Simulation summary

1. hexagonal AlBN2 (space group P-6m2): PBE+D3(BJ) volume of the unit cell 48.64 Å³, number of formula units Z 1
2. TaZrB4 (space group P6/mmm): PBEsol volume of the unit cell (6 atoms) 57.13 Å³
3. cubic RbGaO2 (space group Fd-3m): LDA volume of the unit cell 570.6 Å³, number of atoms in the cell 32, volume per atom 17.83 Å³
4. cubic Rh2CuSi (space group Fm-3m): rev-vdW-DF2 volume of the unit cell (Z = 4) 205.0 Å³